formula; symmetry; functional; remark; result
orthorhombic ZrW3B4; Pmm2; DFT-PBEsol; without LO-TO splitting; highest Γ-point phonon frequency 721 1/cm
hexagonal Ba3Co(CN)3; P63/m; r2SCAN + spin-orbit coupling; The undoped crystal's own electrons and holes change the coefficient by 10 μV/K or more up to 10¹⁸ per cm³ at 600 K and up to 10¹⁹ at 900 K, and the second set's often at heavier doping and lower temperature too. Those values hang on the gap, and on giving electrons and holes the same relaxation time. r2SCAN usually makes a gap too narrow. HSE06 gives these bands a gap of 1.18 eV; "a-axis electrical conductivity per relaxation time σ/τ of the undoped material at 600 K 0.0037 ×10¹⁸ per Ω m s; a-axis electrical conductivity per relaxation time σ/τ of the undoped material at 900 K 0.069 ×10¹⁸ per Ω m s; undoped electrical conductivity over relaxation time along the c axis at 600 K 0.0059 ×10¹⁸ per Ω m s; undoped electrical conductivity over relaxation time along the c axis at 900 K 0.13 ×10¹⁸ per Ω m s"
triclinic Ta2RuTe4; P-1; r2SCAN+rVV10; -; "shortest Ru–Te bond length 2.69 Å; shortest Ru–Ta bond length 2.73 Å"
orthorhombic MgAu2Al3; Pmc21; DFT-r2SCAN; -; "imaginary part of the interband dielectric function at 3 eV 14; imaginary part of the interband dielectric function at 5 eV 3.8"